Calculated properties

Y3Pd2Au [P21/m, No. 11] / r²SCAN / Y 4d PDOS per atom integrated over occupied states: 2.0 / occupied Y 4d band center relative to the Fermi level: -2.23 eV / Pd 4d PDOS per atom integrated over occupied states: 9.3 / occupied Pd 4d band center relative to the Fermi level: -3.34 eV / Au 5d PDOS per atom integrated over occupied states: 9.5 / occupied Au 5d band center relative to the Fermi level: -5.39 eV
C4H11NO4 [Pca21, No. 29] / r²SCAN+rVV10 / N 2p PDOS per atom integrated over occupied states: 3.0 / occupied N 2p band center relative to the valence band maximum: -6.56 eV
C19H12N2O2 [C2221, No. 20] / r²SCAN+rVV10 / N 2p PDOS per atom integrated over occupied states: 3.6 / occupied N 2p band center relative to the valence band maximum: -4.95 eV
CuMnFeTe4 [P4122, No. 91] / r²SCAN / Cu 3d PDOS per atom integrated over occupied states: 9.8 / occupied Cu 3d band center relative to the Fermi level: -2.78 eV / Mn 3d PDOS per atom integrated over occupied states: 5.5 / occupied Mn 3d band center relative to the Fermi level: -3.48 eV / Fe 3d PDOS per atom integrated over occupied states: 6.6 / occupied Fe 3d band center relative to the Fermi level: -2.95 eV
U2O2Cl4F [Cmmm, No. 65] / r²SCAN+U / U 6d PDOS per atom integrated over occupied states: 1.5 / occupied U 6d band center relative to the valence band maximum: -4.53 eV / U 5f PDOS per atom integrated over occupied states: 2.6 / occupied U 5f band center relative to the valence band maximum: -2.00 eV / O 2p PDOS per atom integrated over occupied states: 4.4 / occupied O 2p band center relative to the valence band maximum: -4.22 eV
MgSb2Se4 [C2/m, No. 12] / r²SCAN+rVV10 / Sb 5s PDOS per atom integrated over occupied states: 2.0 / occupied Sb 5s band center relative to the valence band maximum: -8.43 eV / Sb 5p PDOS per atom integrated over occupied states: 2.4 / Se 4p PDOS per atom integrated over occupied states: 4.7 / occupied Se 4p band center relative to the valence band maximum: -2.84 eV
C10H24Cl3CuN [P-1, No. 2] / r²SCAN+rVV10 / C 2p PDOS per atom integrated over occupied states: 3.1 / occupied C 2p band center relative to the valence band maximum: -4.51 eV / Cl 3p PDOS per atom integrated over occupied states: 5.6 / occupied Cl 3p band center relative to the valence band maximum: -2.03 eV
Ni2PdPt [Pmmm, No. 47] / r²SCAN / Ni 3d PDOS per atom integrated over occupied states: 8.7 / occupied Ni 3d band center relative to the Fermi level: -2.00 eV / Pd 4d PDOS per atom integrated over occupied states: 9.3 / occupied Pd 4d band center relative to the Fermi level: -3.26 eV / Pt 5d PDOS per atom integrated over occupied states: 9.0 / occupied Pt 5d band center relative to the Fermi level: -3.74 eV